DFT results

Calculations on CaPbGa2O5 [Cm] with TM (remark: doubtful: the cell isn't fully relaxed) yield a formation energy per atom of -2.0 eV/atom. Calculations on SrMnN2 [P2_1/c, #14] with r2SCAN yield a formation energy per atom of -0.8 eV/atom. With r2SCAN+rVV10, we obtain for ZnFeAuSe3 [P222, #16] a formation energy per atom of -0.4 eV/atom. Calculations on CsSnSbBr6 [P312, #149] with vdW-DF-cx yield a formation energy per atom of -1.2 eV/atom. Calculations on Zr5Sb4 [P63/mcm] with PBEsol yield a formation energy per atom of -0.8 eV/atom. Calculations on Rh4Cu2B3 [Amm2] with r2SCAN yield a formation energy per atom of -0.3 eV/atom. With r2SCAN, we obtain for SrCd2 [Imma, #74] a formation energy per atom of -0.4 eV/atom. With r2SCAN+rVV10, we obtain for Rb3PaGe2Te6 [C2/m, #12] a formation energy per atom of -0.8 eV/atom.